Computed values

Formula & Space group & System & Theory & Result & expt. \\
\hline
CuAl2-type dimolybdenum boride & - & - & r2SCAN+rVV10 & ρ_calc 9.29 g/cm³; energy relative to competing phases 23 meV per atom; cohesive energy per atom 6.44 eV per atom; DOS at the Fermi level 0.66 per eV per atom & density = 9.26 g/cm³ (tetragonal) \\
Cs₂LuAuBr₆ (cesium lutetium gold bromide) & Fm-3m & - & r2SCAN+rVV10 & computed bandgap energy 1.87 eV & - \\
CrO3 & P3121 & - & r2SCAN+rVV10 & ρ_calc 3.03 g/cm³; energy relative to competing phases 41 meV per atom; cohesive energy per atom 4.73 eV per atom & CrO3 (Ama2): density = 2.74 g/cm³, cohesive energy = 1733.6 kJ/mol (298.15 K, atomisation enthalpy at 298 K) \\
HgCdSTe & P3m1 & -2% biaxial strain in the (0001) plane & r2SCAN+rVV10 & atomic volume 29.4 Å^3/atom & - \\
TiMnOsSi (titanium manganese osmium silicide) & F-43m & - & DFT-PBE & ρ_calc 10.25 g/cm³; energy relative to competing phases 68 meV per atom; cohesive energy per atom 6.08 eV per atom; DOS at the Fermi level 0.74 per eV per atom & - \\
rock-salt tin monoarsenide & Fm-3m & +2% uniaxial strain along [001] & DFT-PBEsol & atomic volume 23.6 Å^3/atom & - \\
YSbTe4 & P4/nmm & - & r2SCAN+rVV10 & net spin moment 0.00 μB/atom & - \\
AuZnAs (gold zinc arsenide) & F-43m & - & AM05 & D(E) averaged from about 0.2 eV below to about 0.2 eV above E_F 0.259 states/eV per atom; ⟨v_F⟩ 7.701 10⁵ m/s & - \\